Simulation summary

orthorhombic Y2Zn3 (Cmcm) was studied in r2SCAN, where its ρλ product along the least favorable axis equals 34.1 ×10⁻¹⁶ Ω m² and its current spin polarization equals 12 %.
Mg3Au4Ga2 (C2/m) was studied in r2SCAN, where its ρλ product along the least favorable axis equals 13.9 ×10⁻¹⁶ Ω m².
Within r2SCAN, TiV5Fe6 (Cmmm) is found to have a ρλ product along the least favorable axis of 9.68 ×10⁻¹⁶ Ω m² and a current spin polarization of 48 %.
Within r2SCAN, orthorhombic BaNi2Zn (Pmma) is found to have a ρλ product along the least favorable axis of 36.1 ×10⁻¹⁶ Ω m².
Pd3PtSi4 (Pm) was studied in r2SCAN, where its ρλ product along the least favorable axis equals 18.5 ×10⁻¹⁶ Ω m².
Within r2SCAN, HfZr2NiAu2Al3 (Amm2) is found to have a ρλ product along the least favorable axis of 64.2 ×10⁻¹⁶ Ω m².
orthorhombic CaYRu2In4 (Amm2) was studied in r2SCAN, where its ρλ product along the least favorable axis equals 34.0 ×10⁻¹⁶ Ω m² and its current spin polarization equals 18 %.
Within r2SCAN, Mg2Ni3In3 (P63/mcm) is found to have a ρλ product along the least favorable axis of 21.9 ×10⁻¹⁶ Ω m².